Calculated properties

MgZnRhO₄ (Imma)
functional: DFT (r2SCAN)
slope of ln(magnetic moment) vs. ln(volume): 0.65